First-principles data

Q: What does r2SCAN + SOC give for tetragonal LaMnCuSi2 (I-4m2)?
A: The magnetic anisotropy energy density is -0.45 MJ/m³, the magnetic anisotropy energy (MAE) is -0.25 meV per magnetic atom and the spin-only saturation magnetization μ₀M_s is 0.51 T.

Task: estimate the r²SCAN result for orthorhombic diniobium carbide (Pbcn).
Answer: elastic stiffness C44 104 GPa, elastic stiffness C55 126 GPa and elastic stiffness C66 126 GPa

Task: estimate the r²SCAN result for cubic Zn7In (Fm-3m).
Answer: computed band gap 0.0 eV

Task: estimate the HSE result for triclinic C30H14F10 (P-1).
Answer: computed band gap 1.9 eV

Q: What does HSE give for orthorhombic Ba3Sn2O7 (Cmmm) (biaxial ε∥ = -0.8%, (100) plane)?
A: The lattice parameter a is 4.149 Å, the lattice parameter b is 22.67 Å, the length of lattice vector c is 4.040 Å, the crystal density is 6.654 g/cm^3, the average nearest-neighbour interatomic distance is 2.242 Å and the min. Ba–1NN distance is 2.804 Å.

Q: What does r2SCAN+rVV10 give for orthorhombic Ba2CuPaS5 (Cmc2_1)?
A: The electric field gradient (EFG) Vzz at copper nuclei is -4.19 ×10²¹ V/m², the electric field gradient asymmetry η at the copper nucleus is 0.87, the absolute value of eQV_zz/h at the copper nucleus is 22.3 MHz and the highest-frequency Cu NQR line is 12.5 MHz.

Q: What does r2SCAN+rVV10 give for triclinic PbHg10TcSe4S8 (P1)?
A: The formation energy per atom is -0.2 eV atom⁻¹.

Q: What does r²SCAN give for hexagonal BaLaPt8B2 (P6/mmm)?
A: The elastic stiffness C11 is 255 GPa, the elastic stiffness C12 is 140 GPa, the elastic stiffness C13 is 121 GPa, the elastic stiffness C33 is 304 GPa and the elastic stiffness C44 is 53.7 GPa.